Computed values

## tetragonal Eu5Si3H (space group I422)
r2SCAN results
enthalpy of formation: -0.62 eV atom⁻¹